Computed values

* VRh in P4/mmm: SCAN+rVV10 unit cell volume 26.35 Å³, number of formula units Z 1, volume per atom 13.17 Å³
* BaMg2Zn2 in I4/mmm: PET-MAD-S 1.6 (machine-learned potential) cell volume V (Z = 2) 258.4 Å³
* S2 Ti3 in R32: DFT-PBE cell volume V (hexagonal axes, Z = 3) 248.4 Å³
* F6 Mn1 Ti1 in P-1: CHGNet 0.3.0 (machine-learned potential) cell volume V 123.5 Å³, number of atoms in the cell 8, volume per atom 15.44 Å³
* K1 P1 Zn1 in P6_3/mmc: DFT-r2SCAN cell volume (6 atoms) 144.9 Å³
* C1 Si3 in P3m1: DFT-r2SCAN unit cell volume 58.86 Å³, number of atoms in the cell 4
* As1 Cd1 La1 O1 in P4/nmm: r2SCAN+rVV10 volume of the conventional unit cell 163.4 Å³, number of atoms in the cell 8
* CsTlPb in Imma: DFT-r2SCAN cell volume 456.2 Å³, number of formula units Z 4
* Np1 O6 Pb1 Pt1 in P-31c: DFT-r2SCAN unit-cell volume 272.5 Å³, number of atoms in the cell 18, volume per atom 15.14 Å³
* As3 Ga4 Sb1 in I-42m: r2SCAN+rVV10 unit cell volume 382.4 Å³, number of formula units Z 2
* Se6 Si2 Sn1 in C2: DFT-PBE volume of the unit cell (Z = 2) 519.9 Å³, volume per atom 28.88 Å³
* hcp Ho in P63/mmc: vdW-DF2 unit cell volume 65.14 Å³, number of atoms in the cell 2, volume per atom 32.57 Å³